Calculated properties

orthorhombic Nb₂TiZr₃Ge₄ in Amm2 by r²SCAN+rVV10 => cell volume V 356.2 Å³, number of formula units Z 2, volume per atom 17.81 Å³
tetragonal Fe₅VHf₄ in P4/mmm by r2SCAN => cell volume (Z = 1) 151.0 Å³
hexagonal NbBaO₃ in P6₃/mmc by r2SCAN => unit-cell volume 291.2 Å³, number of formula units Z 4, volume per atom 14.56 Å³
hexagonal ZnMg₃Ag₂ in P6₃/mmc by PET-OMAD-S (machine-learned potential) => conventional cell volume 223.8 Å³, number of atoms in the cell 12
SrTl in Pm-3m by MACE-MPA-0 (machine-learned potential) => cell volume 69.88 Å³, number of atoms in the cell 2, volume per atom 34.94 Å³
rhombohedral SnPb₂Mg₂S₅ in R3m by HISS => volume of the conventional unit cell (hexagonal axes, Z = 3) 672.6 Å³
tetragonal AgCs₄I₃ in P4/mmm by r²SCAN+rVV10 => unit-cell volume 366.8 Å³, number of formula units Z 1
rhombohedral Al₃GaInN₅ in R3m by LDA => conventional cell volume (hexagonal axes) 340.8 Å³, number of atoms in the cell 30
α-cadmium sulphate in Pmn2₁ by r²SCAN+rVV10 => cell volume V (12 atoms) 143.7 Å³
HfSTe in P21/m by r²SCAN+rVV10 => cell volume 166.5 Å³, number of atoms in the cell 6
monoclinic Ir₂Co₃ in C2/m by r2SCAN => volume of the conventional unit cell 125.0 Å³, number of formula units Z 2, volume per atom 12.50 Å³
gray selenium by r²SCAN+D3(BJ) => unit cell volume (3 atoms) 81.03 Å³
tetragonal AlLiGeS₄ in I-4 by r2SCAN => cell volume V 307.2 Å³, number of atoms in the cell 14, volume per atom 21.94 Å³
trigonal Ca₂O₂H₂BrCl in P3m1 by r2SCAN => cell volume V (8 atoms) 132.8 Å³, volume per atom 16.60 Å³
monoclinic thorium dicarbide by r2SCAN => volume of the unit cell 188.0 Å³, number of formula units Z 4, volume per atom 15.67 Å³
BaVHO2 in Cmcm by r²SCAN+U+rVV10 => volume of the conventional unit cell (Z = 4) 269.2 Å³, volume per atom 13.46 Å³
3R-silver gallium oxide by PBEsol => conventional cell volume (hexagonal axes) 143.2 Å³, number of atoms in the cell 12
hexagonal Nb₅Li₄KO₁₀ in P-6m2 by r2SCAN => cell volume V 202.4 Å³, number of formula units Z 1, volume per atom 10.12 Å³
B3N2As in C222 by PET-MAD-S 1.6 (machine-learned potential) => cell volume V 199.8 Å³, number of formula units Z 4
Ca4MgSn3 in I4/mcm by r2SCAN => unit cell volume 913.6 Å³, number of atoms in the cell 32
BaCaZr2O6 in Fm-3m by LDA => volume of the unit cell 558.6 Å³, number of formula units Z 4, volume per atom 13.96 Å³
Hf3CN2 in Immm by MACE-MPA-0 (machine-learned potential) => cell volume (12 atoms) 142.2 Å³
cubic cesium hexaiodostannate in Fm-3m by MACE-MPA-0 (machine-learned potential) => unit cell volume (36 atoms) 1735 Å³, volume per atom 48.19 Å³
EuGe2-type calcium disilicide in P-3m1 by MACE-MPA-0 (machine-learned potential) => unit cell volume 63.47 Å³, number of formula units Z 1
SrMgZnSi2 in P4/nmm by r2SCAN => unit cell volume (10 atoms) 207.0 Å³, volume per atom 20.70 Å³
fergusonite lanthanum niobate by r2SCAN => volume of the conventional unit cell (24 atoms) 335.3 Å³
Ag2CuAuI4 in I-4 by r²SCAN+rVV10 => volume of the conventional unit cell (Z = 2) 512.2 Å³
cubic In₃RuBa in Pm-3m by r2SCAN => unit cell volume (Z = 1) 139.4 Å³
rhombohedral Co₄P₄SeS₃ in R3 by MACE-MPA-0+D3(BJ) (machine-learned potential) => conventional cell volume (hexagonal axes) 483.9 Å³, number of formula units Z 3, volume per atom 13.44 Å³
LiWO3 in Pm-3m by PBEsol => unit cell volume (5 atoms) 57.26 Å³
hexagonal potassium ruthenate in P-62m by r2SCAN => conventional cell volume (7 atoms) 109.5 Å³
orthorhombic Pr₂Si in Pnma by r2SCAN => volume of the conventional unit cell 350.6 Å³, number of atoms in the cell 12, volume per atom 29.22 Å³